Simulation summary

crystal, space group, system, method, hydrogen adsorption energy E_ads at the HSE06-D4 level [eV]
titanium nitride Ti4N, C2/m, (2 0 -1) slab, the study of adsorption in HSE06+D4 (starting from r²SCAN's structures), -1.525
cubic double perovskite Ba2ZnUO6, -, (1 1 0) slab, the study of adsorption in HSE06+D4 (starting from r²SCAN's structures), -0.88
zinc-blende AlP, F-43m, (110) surface, the study of adsorption in HSE06+D4 (starting from r²SCAN+rVV10's structures), 0.67